Computed values

magnesium diselenite (Pbcn), Cu-for-Mg substitution; r2SCAN with HSE06 band edges (remark: further charges may be stable); no-phonon line energy for hole trapping by the defect in charge state -1 2.71 eV; Franck-Condon shift d$_{FC}$ for capture of a hole by a center of charge -1 0.72 eV; mean phonon energy of the q → q + 1 hole-capture transition with q = -1 61 meV; Huang–Rhys factor (lower bound) for hole capture in the -1 charge state 11.8; classical barrier ΔE$_{b}$ for non-radiative hole capture in the -1 charge state 1.39 eV; E$_{em}$ (radiative h⁺ capture, initial charge -1) 2.00 eV
xenotime YPO4 (I41/amd), N on O's site; r2SCAN with HSE06 band edges; zero-phonon line energy E$_{ZPL}$ for capture of an electron by the defect with charge 0 4.96 eV; Franck–Condon relaxation energy on electron trapping by the 0 charge state 1.35 eV; ⟨ħω⟩ (e⁻ capture, initial q = 0) 81 meV; S (Huang–Rhys, lower bound) for e⁻ capture at q = 0 16.7; PL peak position for radiative electron capture by the 0 charge state 3.61 eV